Calculated properties

* Mg4W2O9 (space group C2/c), (001) surface, ending in Mg over 3 O: r2SCAN+U surface energy 1.22 J/m²
* (010) RbSbBrF₃ surface (space group P-1): r2SCAN+rVV10 surface energy 0.24 J/m²
* (100) HfRuSi surface (space group Pnma), 6.4-Å-thick slab: DFT (PBEsol) surface energy 2.84 J/m²
* (10-14) Mg₄Nb₂O₉ surface (space group P-3c1): r2SCAN meta-GGA surface energy 1.29 J/m²
* (101) Ni₅Ge₃ surface (space group C2/c), terminated by NiGe over Ni₃Ge: r2SCAN meta-GGA surface energy 1.46 J/m²
* (11-20) BaAlSnH surface (space group P3m1), 6.9-Å-thick slab: DFT (PBEsol) surface energy 0.84 J/m²
* ScPt5Zn4 (space group P4/mmm), (110) surface, 8.2 Å film: PET-OMat-S (machine-learned potential) surface energy 1.30 J/m²
* BaLaAuTe2S (space group Cmcm), (130) surface, ending in Au over S: r2SCAN+rVV10 surface energy 0.47 J/m²
* Au9Ge2O8(NO3) (space group P1), (10-1) surface: r2SCAN meta-GGA surface energy 0.34 J/m²
* (010) PtNi₄CuAl₄ surface (space group Amm2), 3.8-Å-thick slab: HSE06 hybrid DFT (remark: doubtful: it includes the strain energy of another functional's geometry) surface energy 1.89 J/m²
* (110) In₂SeS surface (space group Pmn2₁), 7.6-Å-thick slab: HISS+SOC (remark: doubtful: it includes the strain energy of another functional's geometry) surface energy 0.55 J/m²
* LaZn2AlSi (space group Imm2), (110) surface: r2SCAN+rVV10 surface energy 1.31 J/m²
* (120) NaMgBr₂Cl surface (space group Pnma): r2SCAN meta-GGA surface energy 0.26 J/m²
* (112) CrMnCo₄GaSn surface (space group P4/mmm): r2SCAN meta-GGA surface energy 2.01 J/m²
* (10-10) LaAu₂ZnGa₂ surface (space group P-3m1), 11.4-Å-thick slab: DFT (PBEsol) surface energy 1.25 J/m²
* (110) Y₆In₂N surface (space group Fm-3m): r2SCAN meta-GGA surface energy 1.20 J/m²
* (10-2) CoB₂S₄O₁₆ surface (space group P2₁/c), terminated by a half-occupied layer of O over a half-occupied layer of O and S: r2SCAN+U surface energy 0.20 J/m²
* (100) BaAu₄As₂ surface (space group C2/m), 12.0-Å-thick slab: HSE06 hybrid DFT (remark: doubtful: it includes the strain energy of another functional's geometry) surface energy 0.50 J/m²
* (010) Y₂Al surface (space group Pnma), 10.1-Å-thick slab: r2SCAN+rVV10 (remark: doubtful: it includes the strain energy of another functional's geometry) surface energy 1.31 J/m²
* (01-12) ScInO₃ surface (space group R-3): r2SCAN meta-GGA surface energy 1.33 J/m²
* (0001) CsTh₂TeSe₂ surface (space group P-3m1): r2SCAN meta-GGA surface energy 0.34 J/m²
* (10-1) Cs₄Te₂Se₃S surface (space group Pm): r2SCAN+rVV10 surface energy 0.26 J/m²
* (010) Ga₆PAs₅ surface (space group Cm), 11.9-Å-thick slab: PBEsol+D3(BJ) (remark: doubtful: it includes the strain energy of another functional's geometry) surface energy 0.98 J/m²
* TlBi2AuTe4 (space group R-3m), (0001) surface: r2SCAN+rVV10 (remark: perhaps lowered by a distortion) surface energy 0.38 J/m²
* (110) TiVRhGa surface (space group F-43m), 10.8-Å-thick slab: r2SCAN meta-GGA surface energy 2.21 J/m²
* (10-10) magnesium orthosilicate surface (space group P-3m1), terminated by a half-occupied layer of Mg over 2 O: r2SCAN meta-GGA surface energy 1.84 J/m²
* (111) lithium magnesium nitride surface (space group F-43m): r2SCAN meta-GGA (remark: may be polar) surface energy 1.24 J/m²
* Rb2Zn3S4 (space group Ibam), (010) surface: r2SCAN+rVV10 surface energy 0.49 J/m²
* (100) Cr₂Se₂S surface (space group Pbcn): r2SCAN+rVV10 surface energy 0.77 J/m²
* (10-11) BaGe₃SiO₉ surface (space group P-6c2): r2SCAN meta-GGA (remark: perhaps lowered by a distortion) surface energy 1.08 J/m²
* (100) ZrOsTe surface (space group F-43m): r2SCAN meta-GGA surface energy 1.78 J/m²
* Li2VN2 (space group P42/nmc), (101) surface: r2SCAN meta-GGA surface energy 0.63 J/m²